1. Fe₈Co₂Ga (310) (C2/m, No. 12): r²SCAN electron work function 4.06 eV